| Compound | Space group | Case | Method | Remark | Result |
|---|---|---|---|---|---|
| AgAlGeO4 | I-4 | holes | HSE06 with spin–orbit coupling | - | Seebeck coefficient at 900 K and a carrier concentration of 1e+18 cm⁻³ 843 uV/K; Seebeck coefficient at 900 K and a carrier concentration of 1e+19 cm⁻³ 645 uV/K; Seebeck coefficient at 900 K and a carrier concentration of 1e+20 cm⁻³ 446 uV/K; Seebeck coefficient at 900 K and a carrier concentration of 1e+21 cm⁻³ 245 uV/K |
| InS | P-6m2 | n-type carriers | r2SCAN with spin–orbit coupling | - | Seebeck coefficient at 900 K and a carrier concentration of 1e+18 cm⁻³ -430 uV/K; Seebeck coefficient at 900 K and a carrier concentration of 1e+19 cm⁻³ -240 uV/K; Seebeck coefficient at 900 K and a carrier concentration of 1e+20 cm⁻³ -106 uV/K |
| BaCa2Sb2 | P-3m1 | hole carriers | r2SCAN with spin–orbit coupling | The undoped crystal's own electrons and holes change the coefficient by 10 μV/K or more up to 10¹⁸ per cm³ at 900 K, and the second set's often at heavier doping and lower temperature too. Those values hang on the gap, and on giving electrons and holes the same relaxation time. r2SCAN usually makes a gap too narrow. HSE06 gives these bands a gap of 1.62 eV | Seebeck coefficient at 900 K and a carrier concentration of 1e+18 cm⁻³ 732 uV/K; Seebeck coefficient at 900 K and a carrier concentration of 1e+19 cm⁻³ 543 uV/K; Seebeck coefficient at 900 K and a carrier concentration of 1e+20 cm⁻³ 349 uV/K; Seebeck coefficient at 900 K and a carrier concentration of 1e+21 cm⁻³ 174 uV/K |
| ordered Mg0.5Hg0.5SiP2 | I-4 | n-type carriers | r2SCAN with spin–orbit coupling | - | Seebeck coefficient at 900 K and a carrier concentration of 1e+18 cm⁻³ -639 uV/K; Seebeck coefficient at 900 K and a carrier concentration of 1e+19 cm⁻³ -443 uV/K; Seebeck coefficient at 900 K and a carrier concentration of 1e+20 cm⁻³ -263 uV/K; Seebeck coefficient at 900 K and a carrier concentration of 1e+21 cm⁻³ -120 uV/K |
| YAlWO6 | P-31c | hole carriers | HSE06 with spin–orbit coupling | - | Seebeck coefficient at 900 K and a carrier concentration of 1e+18 cm⁻³ 855 uV/K; Seebeck coefficient at 900 K and a carrier concentration of 1e+19 cm⁻³ 657 uV/K; Seebeck coefficient at 900 K and a carrier concentration of 1e+20 cm⁻³ 459 uV/K; Seebeck coefficient at 900 K and a carrier concentration of 1e+21 cm⁻³ 262 uV/K |
| Sr2SeS | P4/mmm | holes | r2SCAN with spin–orbit coupling | - | Seebeck coefficient at 900 K and a carrier concentration of 1e+18 cm⁻³ 688 uV/K; Seebeck coefficient at 900 K and a carrier concentration of 1e+19 cm⁻³ 490 uV/K; Seebeck coefficient at 900 K and a carrier concentration of 1e+20 cm⁻³ 298 uV/K; Seebeck coefficient at 900 K and a carrier concentration of 1e+21 cm⁻³ 145 uV/K |
| Mg5CdS6 | C2/m | hole carriers | r2SCAN with spin–orbit coupling | - | Seebeck coefficient at 900 K and a carrier concentration of 1e+18 cm⁻³ 742 uV/K; Seebeck coefficient at 900 K and a carrier concentration of 1e+19 cm⁻³ 544 uV/K; Seebeck coefficient at 900 K and a carrier concentration of 1e+20 cm⁻³ 352 uV/K; Seebeck coefficient at 900 K and a carrier concentration of 1e+21 cm⁻³ 188 uV/K |
| Pb2Bi2Se5 | P-3m1 | hole carriers | r2SCAN with spin–orbit coupling | The undoped crystal's own electrons and holes change the coefficient by 10 μV/K or more up to 10¹⁸ per cm³ at 300 K, up to 10¹⁹ at 600 K and up to 10²⁰ at 900 K, and the second set's often at heavier doping and lower temperature too. Those values hang on the gap, and on giving electrons and holes the same relaxation time. r2SCAN usually makes a gap too narrow. HSE06 gives these bands a gap of 0.30 eV | Seebeck coefficient at 900 K and a carrier concentration of 1e+20 cm⁻³ 282 uV/K; Seebeck coefficient at 900 K and a carrier concentration of 1e+21 cm⁻³ 125 uV/K |
| chalcopyrite AgAlS2 | I-42d | hole carriers | r2SCAN with spin–orbit coupling | - | Seebeck coefficient at 900 K and a carrier concentration of 1e+18 cm⁻³ 822 uV/K; Seebeck coefficient at 900 K and a carrier concentration of 1e+19 cm⁻³ 624 uV/K; Seebeck coefficient at 900 K and a carrier concentration of 1e+20 cm⁻³ 426 uV/K; Seebeck coefficient at 900 K and a carrier concentration of 1e+21 cm⁻³ 225 uV/K |
| CdO | Pm-3m | n-type carriers | r2SCAN with spin–orbit coupling | The undoped crystal's own electrons and holes change the coefficient by 10 μV/K or more up to 10²⁰ per cm³ at 300 K, up to 10²⁰ at 600 K and up to 10²⁰ at 900 K, and the second set's often at heavier doping and lower temperature too. Those values, of which some even have their sign reversed, hang on the overlap, and on giving electrons and holes the same relaxation time. r2SCAN can close a real gap. HSE06 gives these bands no gap | Seebeck coefficient at 900 K and a carrier concentration of 1e+18 cm⁻³ 5 uV/K; Seebeck coefficient at 900 K and a carrier concentration of 1e+19 cm⁻³ 4 uV/K; Seebeck coefficient at 900 K and a carrier concentration of 1e+20 cm⁻³ -6 uV/K |
| Ag2PtF6 | R-3 | n-type carriers | HSE06 with spin–orbit coupling | - | Seebeck coefficient at 900 K and a carrier concentration of 1e+18 cm⁻³ -844 uV/K; Seebeck coefficient at 900 K and a carrier concentration of 1e+19 cm⁻³ -646 uV/K; Seebeck coefficient at 900 K and a carrier concentration of 1e+20 cm⁻³ -447 uV/K; Seebeck coefficient at 900 K and a carrier concentration of 1e+21 cm⁻³ -247 uV/K |
| ordered Ba0.5Sr0.5TiO3 | I4mm | n-type carriers | HSE06 with spin–orbit coupling | - | Seebeck coefficient at 900 K and a carrier concentration of 1e+18 cm⁻³ -673 uV/K; Seebeck coefficient at 900 K and a carrier concentration of 1e+19 cm⁻³ -475 uV/K; Seebeck coefficient at 900 K and a carrier concentration of 1e+20 cm⁻³ -283 uV/K; Seebeck coefficient at 900 K and a carrier concentration of 1e+21 cm⁻³ -131 uV/K |